{"compound": "Zn3Ge7P6", "space_group": "I-43m", "method": "HSE", "unit cell volume [Å³]": 1334, "number of atoms in the cell": 64, "volume per atom [Å³]": 20.85}
{"compound": "defect chalcopyrite HgIn2Se4", "method": "PBE0", "unit cell volume [Å³]": 412.6, "number of atoms in the cell": 14, "volume per atom [Å³]": 29.47}